Simulation summary

Formula  Space group  System  Theory  Remark  Result  experiment
Cu2HgO3  No. 59  -  DFT-r2SCAN  -  E_above_hull 84 meV per atom; atomization energy per atom 3.36 eV per atom; electronic density of states at the Fermi level N(EF) 0.013 per eV per atom; γ_bare 0.18 mJ/(mol K²); ρ_calc 8.32 g/cc; formation energy with SOC -0.562 eV per atom  -
doubly substituted Ni2In (Ni → Cu at 5 of 16 Ni sites, In → Sn at 2 of 8 In sites)  -  -  DFT-r2SCAN  -  volume change on formation from the elements -14.2 %; ΔHf -0.0703 eV/atom; E_hull (compound itself excluded from the hull) 0.096 eV/atom  -
TaNbCSe2  P3m1  -  PBEsol+DMFT  -  Sommerfeld parameter γ 2.365 mJ/(mol K²)  -
MnTi4N5  No. 87  -  DFT-r2SCAN  -  E_above_hull 21 meV per atom; atomization energy per atom 6.25 eV per atom; electronic density of states at the Fermi level N(EF) 0.37 per eV per atom; γ_bare 8.8 mJ/(mol K²); ρ_calc 5.51 g/cc  -
Al2CO (aluminum monoxycarbide)  No. 166  -  DFT-r2SCAN  -  heat capacity at constant volume (50 K) 2.0 J/(mol K); heat capacity at constant volume (100 K) 15.2 J/(mol K); heat capacity at constant volume (200 K) 46.0 J/(mol K); heat capacity at constant volume (298 K) 65.6 J/(mol K); heat capacity at constant volume (600 K) 88.4 J/(mol K); heat capacity at constant volume (1000 K) 95.2 J/(mol K)  -
SrAg4Au2  No. 65  -  DFT-r2SCAN  -  E_above_hull 39 meV per atom; atomization energy per atom 3.17 eV per atom; electronic density of states at the Fermi level N(EF) 0.31 per eV per atom; γ_bare 5.18 mJ/(mol K²); ρ_calc 10.29 g/cc; formation energy with SOC -0.301 eV per atom  -
ZrNi4Pt  F-43m  -  DFT-r2SCAN  -  E_above_hull 0.0 meV per atom; atomization energy per atom 5.50 eV per atom; electronic density of states at the Fermi level N(EF) 0.66 per eV per atom; γ_bare 9.24 mJ/(mol K²); ρ_calc 11.34 g/cc; formation energy with SOC -0.501 eV per atom  -
CaMg2Sb2  No. 164  pressure: 6 GPa  DFT-PBEsol  -  lowest zone-centre optic mode frequency (negative when imaginary) 89.37 1/cm; average linear thermal expansion coefficient at room temperature 8.903 ppm/K; CTE perpendicular to c at room temperature 7.531 ppm/K; CTE ∥ c at room temperature 11.65 ppm/K; average Grüneisen parameter at room temperature 1.131; isobaric heat capacity Cp at room temperature 117.15 J/(mol K)  -
YVO4  I41/amd  -  r2SCAN+rVV10, harmonic  -  first phonon band gap edge ratio from r2SCAN (upper/lower, 1 when there is no gap) 1.52; r2SCAN ZPE 73.1 meV per atom; DFT (r2SCAN) vibrational entropy at T = 298 K 114.6 J/(mol K)  -
Sr2LaIrO6  No. 148  -  DFT-r2SCAN  -  heat capacity at constant volume (50 K) 51 J/(mol K); heat capacity at constant volume (100 K) 109 J/(mol K); heat capacity at constant volume (200 K) 178 J/(mol K); heat capacity at constant volume (298 K) 209 J/(mol K); heat capacity at constant volume (600 K) 238 J/(mol K); heat capacity at constant volume (1000 K) 245 J/(mol K)  -
MgAg8Ga4  No. 12  -  DFT-r2SCAN  -  E_above_hull 38 meV per atom; atomization energy per atom 2.78 eV per atom; electronic density of states at the Fermi level N(EF) 0.27 per eV per atom; γ_bare 8.3 mJ/(mol K²); ρ_calc 8.76 g/cc  -
MgMnAsO6  P-31c  -  r2SCAN+U  -  phonon entropy Sph(50 K) 4.5 J/(mol K); phonon entropy Sph(100 K) 24.3 J/(mol K); phonon entropy Sph(200 K) 80.1 J/(mol K); phonon entropy Sph(298 K) 136.8 J/(mol K); phonon entropy Sph(600 K) 267.3 J/(mol K); phonon entropy Sph(1000 K) 375.3 J/(mol K)  -
2H-niobium diselenide (NbSe2)  -  -  r2SCAN+rVV10  -  E_above_hull 0.0 meV per atom; atomization energy per atom 5.07 eV per atom; electronic density of states at the Fermi level N(EF) 0.28 per eV per atom; γ_bare 1.98 mJ/(mol K²); ρ_calc 6.14 g/cc  Sommerfeld coefficient 20.49 mJ/(mol K²), density 6.28 g/cm³
GaP  P42/mnm  -  DFT-PBEsol  -  lowest zone-centre optic mode frequency (negative when imaginary) 30.36 1/cm; average linear thermal expansion coefficient at room temperature 4.571 ppm/K; average Grüneisen parameter at room temperature 0.606; isobaric heat capacity Cp at room temperature 44.00 J/(mol K); S at 298.15 K 54.04 J/(mol K)  GaP (F-43m): Grüneisen parameter 0.76 (high-temperature value, thermal expansion), heat capacity 43.2 J/(mol K) (300 K), standard entropy 12.4 cal/(mol K) (298 K); GaP (cubic, F-43m): linear thermal expansion coefficient 4.7 10⁻⁶/K (single crystal, 300 K)
Ca5Pb3Zr8O24  No. 26  element: Pb  a learned potential, harmonic, on a structure that the potential relaxed and DFT didn't  -  upper edge divided by lower edge of the lowest-frequency gap in the phonon spectrum computed with a machine-learning force field (1 without a gap) 1.14; zero-point vibrational energy (ZPVE) from a machine-learning interatomic potential 58.4 meV per atom; MLIP vibrational entropy S_vib at 298 K 888 J/(mol K); Pb phonon band center (MLIP) 79 1/cm; rms displacement of Pb along one axis at 298 K from a machine-learned potential 0.097 Å  -
MgCuNi2C  No. 123  -  PBEsol+DMFT  -  Sommerfeld parameter γ 6.230 mJ/(mol K²)  -
ZrAu2  No. 139  -  DFT-PBEsol  -  lowest zone-centre optic mode frequency (negative when imaginary) 106.5 1/cm; average linear thermal expansion coefficient at room temperature 10.22 ppm/K; CTE perpendicular to c at room temperature 10.77 ppm/K; CTE ∥ c at room temperature 9.138 ppm/K; average Grüneisen parameter at room temperature 2.287; isobaric heat capacity Cp at room temperature 75.21 J/(mol K)  -
amorphous Si22Se78  -  -  r2SCAN+rVV10  a learned potential made the glass  vibrational entropy at room temperature 4.59 k_B per atom; zero point energy EZP 34.7 meV per atom  -
C15 TaCr2  -  -  DFT-r2SCAN  -  heat capacity at constant volume (50 K) 13.2 J/(mol K); heat capacity at constant volume (100 K) 38.1 J/(mol K); heat capacity at constant volume (200 K) 61.2 J/(mol K); heat capacity at constant volume (298 K) 68.1 J/(mol K); heat capacity at constant volume (600 K) 73.2 J/(mol K); heat capacity at constant volume (1000 K) 74.1 J/(mol K)  TaCr2 (phase not stated): heat capacity 17.34 cal/(mol K) (298 K)
Ti2Ga2Al  No. 36  -  DFT-r2SCAN  -  E_above_hull 41 meV per atom; atomization energy per atom 4.19 eV per atom; electronic density of states at the Fermi level N(EF) 0.55 per eV per atom; γ_bare 6.45 mJ/(mol K²); ρ_calc 5.51 g/cc  -
ZnTi4N3  No. 194  -  r2SCAN, harmonic  -  DFT (r2SCAN) vibrational entropy at T = 298 K 148.8 J/(mol K); r2SCAN maximum zone-center phonon frequency without the nonanalytic correction 594 1/cm; largest imaginary phonon frequency (r2SCAN, given as negative, 0 if none) 0 1/cm; lowest optical phonon frequency ω_opt(Γ) in r2SCAN (< 0 if imaginary) 54 1/cm; ⟨ωph⟩ (r2SCAN) 356 1/cm; r2SCAN ZPE 66.2 meV per atom  -
CaBiRhO6  No. 163  -  DFT-r2SCAN  -  E_above_hull 73 meV per atom; atomization energy per atom 4.37 eV per atom; electronic density of states at the Fermi level N(EF) 0.23 per eV per atom; γ_bare 4.86 mJ/(mol K²); ρ_calc 6.06 g/cc; formation energy with SOC -1.334 eV per atom  -
B27 titanium monosilicide (TiSi)  -  -  DFT-r2SCAN  -  phonon entropy Sph(50 K) 0.8 J/(mol K); phonon entropy Sph(100 K) 6.6 J/(mol K); phonon entropy Sph(200 K) 24.2 J/(mol K); phonon entropy Sph(298 K) 39.4 J/(mol K); phonon entropy Sph(600 K) 71.0 J/(mol K); phonon entropy Sph(1000 K) 95.8 J/(mol K)  standard entropy 49 J/(mol K) (orthorhombic, 298 K)
Th2Ni17-type Y2Ni17  -  -  DFT-r2SCAN  -  E_above_hull 12 meV per atom; atomization energy per atom 4.77 eV per atom; electronic density of states at the Fermi level N(EF) 0.98 per eV per atom; γ_bare 44.1 mJ/(mol K²); ρ_calc 8.39 g/cc  density 8.126 g/cm³ (from lattice constants)